First-principles data

| compound | symmetry | functional | remark | magnetic moment [μB per formula unit] |
|---|---|---|---|---|
| LiHg2AlO4 | Pma2 | r2SCAN | - | 0.00 |
| NOF3 | R3m | rev-vdW-DF2 | - | 0.00 |
| Pd4Au3 | Immm | revTPSS | - | 0.00 |
| VSb4 | C2/c | PBEsol+SOC | another spin order may be lower | 0.70 |
| Ti2ZnN | P63/mmc | r2SCAN | - | 0.00 |
| Cr2CoGe | F-43m | r2SCAN | doubtful | 1.03 |
| tetragonal LaVO4 | - | r2SCAN+rVV10 | - | 0.00 |
| Mn2FeB6 | P63/mmc | r2SCAN | the magnetic order is undecided | 0.00 |
| Mg7CrSn4N12 | Pmn21 | r2SCAN | - | 0.00 |
| Ta2VMn3Sn2 | Amm2 | PBEsol | another spin order may be lower | 4.71 |
| Tm2MgNi4In | Pmm2 | PBEsol | 4f moments left out | 0.00 |
| Ho2RuGa | P4/mmm | r2SCAN | 4f moments left out | 0.00 |
| K2In2Al3F13 | P2/m | r2SCAN+rVV10 | - | 0.00 |
| Tb2O2ICl | P4mm | optB86b-vdW | 4f moments left out | 0.00 |
| K4PuO5 | P-1 | r2SCAN+U | - | 2.0 |
| AlSiB6 | Cmmm | PBE | - | 0.00 |
| Li2CdGe3 | P3m1 | r2SCAN | - | 0.00 |
| Hf5Si4 | P41212 | r2SCAN | - | 0.00 |
| Y5Ge3 | P63/mcm | r2SCAN | - | 0.00 |
| GaAs3O6 | Cmc21 | r2SCAN+U | - | 0.00 |
| K2NiIrO6 | C2/c | r2SCAN+U | - | 0.00 |
| Y3ScRh | C2/m | r2SCAN | - | 0.99 |
| Li3CuO2 | P42/mnm | r2SCAN | - | 0.00 |
| LiTlRuBr6 | P312 | r2SCAN+rVV10 | - | 0.00 |